WZ indium arsenide by SevenNet-0 (machine-learned potential) → cell volume V (4 atoms) 118.5 Å³
CeFe2P2 (I4/mmm) by PBEsol → volume of the conventional unit cell (Z = 2) 141.6 Å³